Simulation summary

Compound; Space group; Case; Method; Remark; Fe–host binding energy for a single guest atom [eV]
thortveitite-type scandium pyrogermanate; C2/m; iron interstitial; r2SCAN; with the framework broken; -3.19